Calculated properties

Cl6ReV in P31m; r2SCAN+U; volume of the unit cell (8 atoms): 209.4 Å³
Ti3PtC in Cmcm; DFT (r2SCAN); volume of the unit cell (20 atoms): 282.4 Å³
rocksalt NTi; GFN1-xTB (tight binding); unit cell volume (8 atoms): 73.40 Å³
HfS10Sn4 in P-3m1; PBE+D3(BJ); unit cell volume: 334.9 Å³; number of formula units Z: 1